DFT results

monoclinic BaBi2CoO2(PO4)2 (P21/c) / r2SCAN+U / conventional cell volume 881.9 Å³ / number of formula units Z 4
NiAgAu2In2 (P3m1) / HSEsol / cell volume 102.6 Å³ / number of formula units Z 1
orthorhombic NaNbB3H (Cmcm) / r²SCAN / unit cell volume (Z = 4) 270.7 Å³
orthorhombic Pb2HfTiO6 (Imm2) / LDA+U / unit-cell volume (20 atoms) 256.7 Å³
AlB2-type zirconium diboride (P6/mmm) / r²SCAN / cell volume (Z = 1) 30.81 Å³ / volume per atom 10.27 Å³
monoclinic sodium dimolybdate (C2/m) / GGA-PBEsol / volume of the conventional unit cell 343.9 Å³ / number of formula units Z 2 / volume per atom 15.63 Å³
Cr3Ni (Pm-3n) / MS-PBEl / unit-cell volume (8 atoms) 87.63 Å³
L12 ZrIr3 (Pm-3m) / r²SCAN / volume of the conventional unit cell 61.96 Å³ / number of atoms in the cell 4
monoclinic Mg6CdZnO8 (C2/m) / MACE-MPA-0 (machine-learned potential) / unit cell volume 326.9 Å³ / number of formula units Z 2 / volume per atom 10.21 Å³
monoclinic ordered Ba0.5Ca0.5N2 (C2) / MS-PBEl / unit-cell volume (12 atoms) 193.0 Å³
Ba2Ge2Se5 (Pnma) / r2SCANh / conventional cell volume 1093 Å³ / number of formula units Z 4
tetragonal Ca3PClBr2 (P4/mmm) / r2SCAN-L / cell volume 192.5 Å³ / number of atoms in the cell 7
tetragonal MgMnN2 (I-42d) / r²SCAN / unit-cell volume (Z = 4) 184.6 Å³ / volume per atom 11.54 Å³
orthorhombic Pb2ZrO6 (Pnnm) / HSE / unit cell volume (18 atoms) 242.6 Å³ / volume per atom 13.48 Å³
tetragonal V2MoPd (P4/nmm) / HSE / volume of the unit cell (Z = 2) 112.9 Å³
orthorhombic CoZr2O5 (Cmcm) / PBE+U / volume of the conventional unit cell (32 atoms) 441.9 Å³
rhombohedral manganese(III) sulfide (R-3c) / DFT-LDA (remark: not the ground state) / unit cell volume (hexagonal axes, 30 atoms) 419.3 Å³
Sn2ICl3 (C2/m) / r2SCAN+rVV10 / conventional cell volume 796.3 Å³ / number of atoms in the cell 24 / volume per atom 33.18 Å³
Li4I3Cl (Pm-3m) / DFT-LDA / unit cell volume (8 atoms) 181.8 Å³
AlTe (Fm-3m) / HSE / conventional cell volume 196.0 Å³ / number of atoms in the cell 8
cubic Ti3Ga2N (P4132) / r²SCAN / cell volume 319.3 Å³ / number of formula units Z 4
tetragonal Ag2CuSnS4 (I-4) / HSE / unit-cell volume (16 atoms) 358.5 Å³
9R-barium ruthenate / r²SCAN / volume of the conventional unit cell (hexagonal axes, Z = 9) 621.5 Å³ / volume per atom 13.81 Å³
RhCo4 (I4/mmm) / PET-OMat-S (machine-learned potential) / volume of the unit cell (Z = 2) 116.0 Å³
1T-platinum disulfide (P-3m1) / r2SCAN+D3(BJ) / volume of the conventional unit cell 55.59 Å³ / number of formula units Z 1 / volume per atom 18.53 Å³
tetragonal LaRu2SiAs (I4mm) / PET-MAD-S 1.6 (machine-learned potential) / conventional cell volume (10 atoms) 181.8 Å³
monoclinic AlGaB2Sb3As (Pm) / r2SCAN+SOC / unit cell volume (8 atoms) 175.6 Å³
ZnGa2O4 (Imma) / r2SCAN+D4 / volume of the conventional unit cell 284.8 Å³ / number of atoms in the cell 28 / volume per atom 10.17 Å³
monoclinic W3MoSi8 (C2/m) / GGA-PBE / volume of the conventional unit cell 327.3 Å³ / number of formula units Z 2
FePd6Au (Fm-3m) / r²SCAN / unit cell volume 479.7 Å³ / number of atoms in the cell 32 / volume per atom 14.99 Å³
monoclinic MgTi2N (C2/m) / r²SCAN / cell volume V 116.8 Å³ / number of atoms in the cell 8
monoclinic Mg2Cd4Te5S (Cm) / PET-MAD-S 1.6 (machine-learned potential) / volume of the conventional unit cell (24 atoms) 783.5 Å³ / volume per atom 32.65 Å³